crystal & space group & case & functional & remark & result \\
\hline
delta-Al₃Pd₂ & P-3m1 & +1.12% shear strain between [0001] and [11-20] & DFT-PBEsol & - & density of states N(E) averaged over approximately EF ± 0.2 eV 0.231 states/eV per atom; strain energy Es 0.408 meV per atom; τ 0.740 GPa \\
Nb5RuPt4 & P4/mmm & - & DFT-r2SCAN & - & ΔHf -0.6 eV atom⁻¹ \\
Pd₃Y₂Si₅ & Ibam & - & DFT-r2SCAN & - & ΔHf -0.8 eV atom⁻¹ \\
Fe₃Ca/amorphous zirconia & - & - & r2SCAN with HSE06 band edges & a learned potential made the glass; doubtful & EF − Ev at the interface 4.375 eV \\
Mn5Ge3 & P63/mcm & - & DFT-r2SCAN & - & rms displacement of Mn along c at 298 K 0.085 Å; 298 K rms displacement ⟨u_⊥c²⟩^(1/2) of manganese atoms 0.080 Å; rms displacement of Ge along c at 298 K 0.084 Å; 298 K rms displacement ⟨u_⊥c²⟩^(1/2) of germanium atoms 0.069 Å \\
IrNi₆Fe₅ & Immm & - & DFT-r2SCAN & - & worst-axis ρ0λ 11.2 ×10⁻¹⁶ Ω m²; transport spin polarization Pt 49 % \\
GaCu₂F₆ & Pnnm & - & r2SCAN+U & - & average volume per atom 13 A^3/atom \\
PuCs₂Cl₅ & Pnma & - & r2SCAN+U & - & E_above_hull 1 meV per atom; theoretical density 3.98 g/cm^3 \\
Mg5Pd6P & Cmmm & - & DFT-r2SCAN & - & ε2 at 3 eV excluding the intraband (Drude) term 8.2; ε2 at 5 eV excluding the intraband (Drude) term 5.7 \\
spinel cadmium gallate & - & at 4 GPa & WC & - & Poisson's ratio νH in the Hill approximation 0.374; longitudinal sound speed in the polycrystalline material 6.201 km/s; polycrystalline transverse sound velocity 2.783 km/s; Debye characteristic temperature from elastic data 415.5 K \\
In3AlO6 & R-3 & electrons & HSE06+SOC & - & thermopower S with 1e+18 carriers/cm³ at 600 K -410 uV/K; thermopower S with 1e+19 carriers/cm³ at 600 K -219 uV/K; thermopower S with 1e+20 carriers/cm³ at 600 K -73 uV/K \\
Sc4HfTiIr6 & C2/m & -1% biaxial strain in the (100) plane & DFT-r2SCAN & - & lowest zone-centre optic mode frequency (negative when imaginary) 61.05 cm^-1 \\
BaAs₂ & Pc & mobile holes (h⁺) & HSE06+SOC & - & thermopower S with 1e+18 carriers/cm³ at 600 K 710 uV/K; thermopower S with 1e+19 carriers/cm³ at 600 K 525 uV/K; thermopower S with 1e+20 carriers/cm³ at 600 K 328 uV/K; thermopower S with 1e+21 carriers/cm³ at 600 K 139 uV/K \\
arsenic triselenide & C2/m & Cr substitutional on As, site 4i at 0.3 0 0.86, in the growth that favours it most & r2SCAN+rVV10 with HSE06 band edges & - & E_form at the VBM (q = +3) 0.81 eV; E_form at the VBM (q = +2) 0.90 eV; E_form at the VBM (q = 0) -0.09 eV \\
Ge3As2P & C2/m & - & r2SCAN+rVV10 shifted to the HSE06 gap & - & n(589 nm) for E ⊥ bc 3.80; n (E ∥ b, λ = 589 nm) 4.12; real part of the refractive index for E ∥ c at 589 nm 4.28 \\
germanium disulfide & P4₂/nmc & - & DD-RSH-CAM with spin-orbit coupling & - & calculated Eg^dir − Eg (DD-RSH-CAM) 0.13 eV \\